[r²SCAN] tetragonal Ga3Al2As5 in #119: conventional cell volume = 456.0 Å³, number of formula units Z = 2
[r²SCAN] hexagonal NpCoP in #187: cell volume V = 51.51 Å³, number of atoms in the cell = 3, volume per atom = 17.17 Å³
[r2SCAN+rVV10] tetragonal TlPb2Br5 (thallium dilead pentabromide) in #140: volume of the unit cell = 981.4 Å³, number of formula units Z = 4
[r²SCAN] orthorhombic ZrNi2Be in #62: unit-cell volume = 198.9 Å³, number of atoms in the cell = 16
[r²SCAN] Sc4AgZn2Al in R-3m: unit cell volume (hexagonal axes, 24 atoms) = 458.5 Å³, volume per atom = 19.11 Å³
[MS-B86bl] rhombohedral Ca4N2HI in #166: unit-cell volume (hexagonal axes) = 484.4 Å³, number of atoms in the cell = 24
[r²SCAN] cubic WPdSi in #216: volume of the unit cell = 201.4 Å³, number of atoms in the cell = 12
[r²SCAN] rhombohedral CaMg2Au4In in #166: unit cell volume (hexagonal axes) = 483.6 Å³, number of atoms in the cell = 24
[GGA-PBEsol] trigonal VCrC in #156: unit cell volume = 30.04 Å³, number of formula units Z = 1
[r2SCAN+rVV10] trigonal CdZnTe2 in #156: volume of the conventional unit cell = 268.6 Å³, number of formula units Z = 2
[HSE] tetragonal Ge2SiC in #122: unit cell volume = 257.1 Å³, number of atoms in the cell = 16
[PET-MAD-S 1.6 (machine-learned potential)] orthorhombic Cs4H3Br in #47: volume of the unit cell (Z = 1) = 304.7 Å³